Simulation summary

At the r²SCAN level, Na2PtCl2F4 (space group C2/m) shows an average QTAIM charge of Na of 0.92 e, an average QTAIM charge of Pt of 1.69 e, an average QTAIM charge of Cl of -0.47 e and an average QTAIM charge of F of -0.65 e.
According to r²SCAN, LaAu11Sn (space group C2/m) has an average QTAIM charge of La of 1.82 e, an average QTAIM charge of Au of -0.24 e and an average QTAIM charge of Sn of 0.85 e.
According to r²SCAN, NaBi5Ta4O18 (space group Cm) has an average QTAIM charge of Na of 0.89 e, an average QTAIM charge of Bi of 1.99 e, an average QTAIM charge of Ta of 3.02 e and an average QTAIM charge of O of -1.27 e.
At the r²SCAN level, WCrSi2 (space group P4mm) shows an average QTAIM charge of W of 0.03 e, an average QTAIM charge of Cr of 0.39 e and an average QTAIM charge of Si of -0.21 e.
According to r²SCAN, Ca2RuGa6 (space group P-3m1) has an average QTAIM charge of Ca of 1.35 e, an average QTAIM charge of Ru of -0.98 e and an average QTAIM charge of Ga of -0.29 e.
According to r²SCAN, HfTi2Sn (space group Cmcm) has an average QTAIM charge of Hf of 1.21 e, an average QTAIM charge of Ti of 0.43 e and an average QTAIM charge of Sn of -1.93 e.
At the r²SCAN level, vanadium digermanide (space group Fddd) shows an average QTAIM charge of V of 0.81 e and an average QTAIM charge of Ge of -0.41 e.
According to r²SCAN, ZrRhSn (space group P-62m) has an average QTAIM charge of Zr of 1.63 e, an average QTAIM charge of Rh of -1.50 e and an average QTAIM charge of Sn of -0.12 e.
At the r²SCAN level, CoNiPt (space group P21/m) shows an average QTAIM charge of Co of 0.39 e, an average QTAIM charge of Ni of 0.17 e and an average QTAIM charge of Pt of -0.56 e.
According to r2SCAN+rVV10, La6Ge2SbSe3 (space group C2/m) has an average QTAIM charge of La of 1.60 e, an average QTAIM charge of Ge of -1.87 e, an average QTAIM charge of Sb of -1.62 e and an average QTAIM charge of Se of -1.40 e.
At the r2SCAN+rVV10 level, Sr3GeAs4 (space group Pnma) shows an average QTAIM charge of Sr of 1.42 e, an average QTAIM charge of Ge of 0.35 e and an average QTAIM charge of As of -1.16 e.
According to r2SCAN+rVV10, RbLi2IBr2 (space group P21/m) has an average QTAIM charge of Rb of 0.87 e, an average QTAIM charge of Li of 0.88 e, an average QTAIM charge of I of -0.88 e and an average QTAIM charge of Br of -0.88 e.
At the r2SCAN+U level, vanadium sesquioxide (space group P21/c) shows an average QTAIM charge of V of 1.93 e and an average QTAIM charge of O of -1.28 e.
At the r²SCAN level, Mg5Rh6Sb (space group Immm) shows an average QTAIM charge of Mg of 1.59 e, an average QTAIM charge of Rh of -1.40 e and an average QTAIM charge of Sb of 0.41 e.
According to r²SCAN, Fe2Co5Ir (space group I4/mmm) has an average QTAIM charge of Fe of 0.29 e, an average QTAIM charge of Co of 0.06 e and an average QTAIM charge of Ir of -0.90 e.
At the r2SCAN+rVV10 level, LaHgTc2O8 (space group P-3m1) shows an average QTAIM charge of La of 2.27 e, an average QTAIM charge of Hg of 0.12 e, an average QTAIM charge of Tc of 2.53 e and an average QTAIM charge of O of -0.93 e.
According to r²SCAN, Au4Zn3 (space group I4/mmm) has an average QTAIM charge of Au of -0.44 e and an average QTAIM charge of Zn of 0.59 e.
According to r2SCAN+U, GaVO2 (space group C2/m) has an average QTAIM charge of Ga of 0.67 e, an average QTAIM charge of V of 1.92 e and an average QTAIM charge of O of -1.29 e.
At the r²SCAN level, LaScPd2Si2 (space group P-3m1) shows an average QTAIM charge of La of 1.60 e, an average QTAIM charge of Sc of 1.61 e, an average QTAIM charge of Pd of -1.13 e and an average QTAIM charge of Si of -0.48 e.
At the r²SCAN level, MgAg3Au2 (space group R32) shows an average QTAIM charge of Mg of 1.61 e, an average QTAIM charge of Ag of -0.08 e and an average QTAIM charge of Au of -0.68 e.
According to r²SCAN, Y6C3SeS2 (space group C2/m) has an average QTAIM charge of Y of 1.87 e, an average QTAIM charge of C of -2.29 e, an average QTAIM charge of Se of -1.41 e and an average QTAIM charge of S of -1.48 e.
At the r2SCAN+rVV10 level, Cu2TeBr (space group P4mm) shows an average QTAIM charge of Cu of 0.31 e, an average QTAIM charge of Te of -0.11 e and an average QTAIM charge of Br of -0.50 e.
At the r²SCAN level, Dy2Cr2C3 (space group C2/m) shows an average QTAIM charge of Dy of 1.62 e, an average QTAIM charge of Cr of 0.98 e and an average QTAIM charge of C of -1.73 e.
At the r²SCAN level, Mg2ZrRh (space group P4mm) shows an average QTAIM charge of Mg of 1.04 e, an average QTAIM charge of Zr of 0.35 e and an average QTAIM charge of Rh of -2.44 e.
According to r²SCAN, Li5US5 (space group C2/m) has an average QTAIM charge of Li of 0.90 e, an average QTAIM charge of U of 2.18 e and an average QTAIM charge of S of -1.34 e.
According to r2SCAN+U, K3U2NpO9 (space group P-3m1) has an average QTAIM charge of K of 0.85 e, an average QTAIM charge of U of 2.84 e, an average QTAIM charge of Np of 2.72 e and an average QTAIM charge of O of -1.22 e.
At the r2SCAN+U level, Ba2CuMgCr2F14 (space group C2/c) shows an average QTAIM charge of Ba of 1.76 e, an average QTAIM charge of Cu of 1.45 e, an average QTAIM charge of Mg of 1.82 e, an average QTAIM charge of Cr of 2.05 e and an average QTAIM charge of F of -0.78 e.
According to r²SCAN, Ag12Zn3Al (space group P4/mmm) has an average QTAIM charge of Ag of -0.17 e, an average QTAIM charge of Zn of 0.32 e and an average QTAIM charge of Al of 1.02 e.
At the r²SCAN level, SrCaAg (space group C2/m) shows an average QTAIM charge of Sr of 1.03 e, an average QTAIM charge of Ca of 0.83 e and an average QTAIM charge of Ag of -1.86 e.
At the r²SCAN level, ZnGaAsS (space group R3m) shows an average QTAIM charge of Zn of 0.87 e, an average QTAIM charge of Ga of 0.89 e, an average QTAIM charge of As of -0.79 e and an average QTAIM charge of S of -0.97 e.
At the r2SCAN+rVV10 level, UHTeI (space group R3m) shows an average QTAIM charge of U of 1.78 e, an average QTAIM charge of H of -0.57 e, an average QTAIM charge of Te of -0.71 e and an average QTAIM charge of I of -0.50 e.
According to r2SCAN+U+rVV10, CsRb2Cu2Cl6 (space group C2/m) has an average QTAIM charge of Cs of 0.87 e, an average QTAIM charge of Rb of 0.87 e, an average QTAIM charge of Cu of 0.79 e and an average QTAIM charge of Cl of -0.70 e.